Y4GaTeSe2 (P2/m) by r²SCAN+rVV10 → 4d orbital population per Y atom (occupied states) 2.1, occupied Y 4d band centre relative to EF -3.07 eV, 4s orbital population per Ga atom (occupied states) 1.2, occupied Ga 4s band centre relative to EF -6.11 eV, 4p orbital population per Ga atom (occupied states) 2.6, occupied Ga 4p band centre relative to EF -1.25 eV